Simulation summary

HSE06+SOC run on F8Sn3 (P2_1/c, #14), electrons as charge carriers finished: maximum power factor divided by relaxation time at 300 K = 14 ×10¹⁰ W/(m K² s), maximum power factor divided by relaxation time at 600 K = 33 ×10¹⁰ W/(m K² s), maximum power factor divided by relaxation time at 900 K = 45 ×10¹⁰ W/(m K² s)